Simulation summary

zinc-blende CdS, +2.4% [111] uniaxial strain by LDA (remark: doubtful) -> mean electronic relative permittivity 6.669, long-wavelength refractive index (mean over directions) 2.582 [observed: unstrained CdS (hawleyite, F-43m): refractive index 2.5 (at 589 nm); unstrained CdS (zincblende, F-43m): electronic permittivity 5.27]